r²SCAN+rVV10 shifted to the HSE06 gap predicts that K3AlAs2 (P-1, no. 2) has a computed E_onset − Eg of 0.28 eV, a threshold energy for direct absorption of 10 per micrometer of 2.63 eV, a linear absorption coefficient (direct transitions, 589 nm) of 5.3 per μm and an ideal solar cell efficiency η (thickness L = 0.5 μm, direct absorption) of 23.9 %.